Computed values

Compound & Space group & System & Functional & Result \\
\hline
PtCuPS2 & Cmc2_1, orthorhombic & - & HSE06 & calculated band-gap energy 0.7 eV \\
Al2NiHf3C & Fd-3m, cubic & - & r²SCAN & ε″ (interband, 0.5 eV) 37; ε″ (interband, 0.75 eV) 47; ε″ (interband, 1 eV) 35; ε″ (interband, 1.25 eV) 28; ε″ (interband, 1.5 eV) 32; ε″ (interband, 2 eV) 18 \\
Fe2MoTa3 & P4/mmm, tetragonal & - & r²SCAN & modulus of the Fe atomic spin moment with SO coupling 1.61 μ_B \\
PbAu4 & I4/mmm, tetragonal & - & r²SCAN & mass density 13.65 g cm⁻³; mean NN distance 2.756 Å; a 6.857 Å; average Pb-site bond length (8 nearest neighbors) 3.059 Å \\
double perovskite barium dysprosium niobate(110) surface & - & outermost layer 2 O, subsurface Ba2DyNbO2 & r²SCAN & perpendicular relaxation of the outermost oxygen atoms away from the slab's central plane -0.17 Å \\
YLi3As2 & P-3m1, trigonal & - & r²SCAN & net magnetic moment μ 0.0 μB per atom \\
LaCaSeS & R3m, rhombohedral & - & r2SCAN+rVV10 & modulus of the sulfur nuclear quadrupole coupling e²Qq/h 0.562 MHz; highest S NQR frequency 0.281 MHz \\
magnesium selenate & I-4, tetragonal & - & PBEsol & lowest zone-center optical phonon frequency (negative if imaginary) 94.30 1/cm \\